First-principles data

| Formula | Space group | Functional | Remark | Result | experiment |
|---|---|---|---|---|---|
| monoclinic Sn₅SeS₄ | C2/m | r2SCAN+rVV10 | - | energy above the convex hull 84 meV per atom; energy of cohesion 3.66 eV/atom; DOS(E_F) 0.009 per eV per atom; γ_bare 0.2 mJ/(mol K²); theoretical density 5.39 g/cm^3; formation energy E_f calculated with spin–orbit coupling (SOC) -0.418 eV/atom | - |
| Fe2Pd8Au | Immm | r2SCAN | - | energy above the convex hull 67 meV per atom; energy of cohesion 4.22 eV/atom; DOS(E_F) 0.46 per eV per atom; γ_bare 12.1 mJ/(mol K²); theoretical density 11.48 g/cm^3; formation energy E_f calculated with spin–orbit coupling (SOC) -0.083 eV/atom | - |
| layered lithium chromite (LiCrO2) | R3̄m | harmonic phonons (r2SCAN+U, with PBEsol+U's Born charges) | - | harmonic lattice specific heat at T = 298 K at the r²SCAN+U level 72.8 J/(mol K) | - |
| arsenopyrite-type RuSbS | - | PBEsol | - | lowest optical phonon frequency at Γ (imaginary shown as negative) 105.3 1/cm; average linear CTE at 300 K 6.338 ppm/K; overall Grueneisen parameter (T = 300 K) 1.406; isobaric heat capacity C_p at T = 300 K 67.14 J/(mol K); entropy (298.15 K) 76.86 J/(mol K) | - |
| rutile-type zirconium(IV) oxide (ZrO2) | - | r2SCAN | - | average linear CTE at 300 K 3.026 ppm/K; overall Grueneisen parameter (T = 300 K) 0.767; isobaric heat capacity C_p at T = 300 K 57.93 J/(mol K); entropy (298.15 K) 55.92 J/(mol K) | ZrO2 (monoclinic, P21/c): standard entropy = 50.6 J/(mol K) (298 K); ZrO2 (phase not stated): linear thermal expansion coefficient = 7.6 10⁻⁶/K (ceramic, 293 to 1273 K), heat capacity = 56.1 J/(mol K) (300 K, tabulated as constant-volume specific heat) |
| tetragonal Hf₂CoNi₉ | P4/mmm | r2SCAN | - | energy above the convex hull 58 meV per atom; energy of cohesion 5.22 eV/atom; DOS(E_F) 0.75 per eV per atom; γ_bare 21.2 mJ/(mol K²); theoretical density 10.9 g/cm^3; formation energy E_f calculated with spin–orbit coupling (SOC) -0.285 eV/atom | - |
| cubic NaH (sodium hydride) | Fm3̄m | PET-OMAD-S (machine-learned potential) | doubtful | average linear CTE at 300 K 45.95 ppm/K; overall Grueneisen parameter (T = 300 K) 1.450; isobaric heat capacity C_p at T = 300 K 36.70 J/(mol K); entropy (298.15 K) 39.28 J/(mol K) | linear thermal expansion coefficient = 64 10⁻⁶/K (300 to 673 K), heat capacity = 36.39 J/(mol K) (298 K), standard entropy = 40 J/(mol K) (cubic, 298 K) |
| Y5Fe2Ag2 | Cmce | r2SCAN | - | energy above the convex hull 109 meV per atom; energy of cohesion 4.01 eV/atom; DOS(E_F) 0.97 per eV per atom; γ_bare 20.52 mJ/(mol K²); theoretical density 5.85 g/cm^3 | - |